When Al1 Ba2 S5 Sc1 (Cmc2_1, no. 36) is calculated with r2SCAN + spin-orbit coupling, the energy separation of the spin-split valence bands is 0.00 meV and the spin splitting of the conduction band is 0.00 meV.
When Br3 Sc1 Y1 (C2/m, no. 12) is calculated with r2SCAN + spin-orbit coupling, the energy separation of the spin-split valence bands is 0.00 meV, the linear-in-k valence-band spin-splitting parameter is 0.00 eV Å, the spin splitting of the conduction band is 0.00 meV and the spin-splitting parameter α of the conduction band is 0.00 eV Å.
When YN (P63/mmc) is calculated with r2SCAN + spin-orbit coupling, the energy separation of the spin-split valence bands is 0.00 meV, the linear-in-k valence-band spin-splitting parameter is 0.00 eV Å, the spin splitting of the conduction band is 0.00 meV and the spin-splitting parameter α of the conduction band is 0.00 eV Å.
We ran r2SCAN + spin-orbit coupling on C10H10F2N2O4 (P2_1, no. 4) and found that its energy separation of the spin-split valence bands is 1 meV and its spin splitting of the conduction band is 0.00 meV.
When Cd2GaSbO6 (R3) is calculated with r2SCAN + spin-orbit coupling, the energy separation of the spin-split valence bands is 0.00 meV and the spin splitting of the conduction band is 0.00 meV.
When Cd1 H5 K3 (I4/mcm, no. 140) is calculated with r2SCAN + spin-orbit coupling, the energy separation of the spin-split valence bands is 0.00 meV, the linear-in-k valence-band spin-splitting parameter is 0.00 eV Å, the spin splitting of the conduction band is 0.00 meV and the spin-splitting parameter α of the conduction band is 0.00 eV Å.
When Ba4 Ce1 O12 Pd3 (C2/m, no. 12) is calculated with r2SCAN + spin-orbit coupling, the energy separation of the spin-split valence bands is 0.00 meV, the linear-in-k valence-band spin-splitting parameter is 0.00 eV Å, the spin splitting of the conduction band is 0.00 meV and the spin-splitting parameter α of the conduction band is 0.00 eV Å.
When Na2PbAt4 (Cmmm) is calculated with r2SCAN + spin-orbit coupling, the energy separation of the spin-split valence bands is 0.00 meV, the linear-in-k valence-band spin-splitting parameter is 0.00 eV Å, the spin splitting of the conduction band is 0.00 meV and the spin-splitting parameter α of the conduction band is 0.00 eV Å.